DFT results

Mo$_{2}$Ta$_{5}$ [I4/mmm] by PBEsol+DMFT => electronic specific-heat coefficient γ 16.842 mJ/(mol K²)
NiMg$_{2}$N$_{2}$ [C2/m], -1.5% biaxial strain in the (001) plane by PBEsol+DMFT => electronic specific-heat coefficient γ 0.540 mJ/(mol K²)
VSeS [P-3m1], 2 + 2 superlattice by PBEsol+DMFT => electronic specific-heat coefficient γ 9.240 mJ/(mol K²)
LaCo3Pd2 [Cmmm] by PBEsol+DMFT => electronic specific-heat coefficient γ 140.28 mJ/(mol K²)